Computed values

[HSE06] Ca3Ga2O6 (I4/mmm), (101) surface, 3.7 Å film: E_surf = 0.81 J m⁻²
[r²SCAN] cubic Y4IrAl (F-43m, No. 216): Y–Ir nearest-neighbor distance = 2.79 Å, shortest Al–Al bond length = 2.97 Å, Y–Al nearest-neighbor distance = 3.31 Å
[HSE06 with spin–orbit coupling] AsOF (Cc), electrons: S at carrier concentration 1e+18 cm⁻³ and T = 600 K = -696 uV/K, S at carrier concentration 1e+19 cm⁻³ and T = 600 K = -498 uV/K, S at carrier concentration 1e+20 cm⁻³ and T = 600 K = -309 uV/K, S at carrier concentration 1e+21 cm⁻³ and T = 600 K = -144 uV/K
[r²SCAN] NiRhIr2 (Pmm2): bulk modulus B_0 = 303 GPa
[r²SCAN] triclinic Au4InSi (P-1, No. 2): theoretical band gap with SOC = 0.00 eV
[HSE06] alpha-Al2O3 (R-3c, No. 167), Ca_Al–v_Al pair (remark: Ca_Al–v_Al(+3) can rearrange into a lower defect; the host may rearrange around Ca_Al–v_Al(+3); Ca_Al–v_Al can rearrange into a lower defect; v_Al(+2) can rearrange into a lower defect; the host may rearrange around v_Al(+2); v_Al can rearrange into a lower defect): association energy for Ca_Al⁺¹ + v_Al⁺² → (Ca_Al-v_Al)⁺³ (positive if bound) = 0.89 eV
[r²SCAN] Ca2Zn3AlGe4 (P-4m2): resistivity–mean free path product along the worst axis = 266 ×10⁻¹⁶ Ω m²
[r²SCAN] monoclinic SrRu2Si (P21/m, No. 11): crystallographic density D_x = 5.76 g cm⁻³, formation energy ΔE_cp relative to the most competing phases = 89 meV atom⁻¹, atomization energy per atom = 5.16 eV per atom, density of states at the Fermi level = 0.60 per eV per atom
[r²SCAN] MgFe6As4 (P-6m2): shear modulus G = 44.5 GPa, Young's modulus E = 116 GPa, lateral contraction ratio ν = 0.30, crystallographic density D_x = 6.97 g cm⁻³, B = 97.8 GPa, universal anisotropic index = 0.06
[r2SCAN+U] delafossite AgCrO2: E_hull = 0.0 meV atom⁻¹, crystallographic density D_x = 6.63 g cm⁻³; vs experiment: density = 6.63 g/cm³ (delafossite type)
[r²SCAN] CsAsO3 (P21/c): bulk modulus B_0 = 23 GPa
[r²SCAN] tetragonal PdPt6Al (P4/mmm, No. 123): reflectivity (450 nm) = 63 %, reflectivity (550 nm) = 69 %, reflectivity (633 nm) = 69 %, reflectivity (650 nm) = 70 %